Compound	Space group	Functional	Result
Zr2Nb5In	#123	r2SCAN with the coupling to phonons	Sommerfeld constant γ from r2SCAN 46.99 mJ/(mol K²)
beta-sodium monouranate	#61	r2SCAN	B0 59 GPa